When the Se vacancy (VSe) in Te<sub>3</sub>SeO<sub>8</sub> (P-1, triclinic) is calculated with HSE06 (remark: From another starting structure this defect rearranged the whole cell, so a lower form exists, its energies are upper limits, and its levels may be wrong), the ε(-2/-4) − E<sub>v</sub> is 1.88 eV and the E<sub>c</sub> − ε(-2/-4) is 2.08 eV. When a Cr interstitial (Cr<sub>i</sub>) in zinc-blende Ge<sub>0.5</sub>Si<sub>0.5</sub> is calculated with r2SCAN with HSE06 band edges, the ε(+1/0) − E<sub>v</sub> is 1.00 eV and the E<sub>c</sub> − ε(+1/0) is 0.10 eV.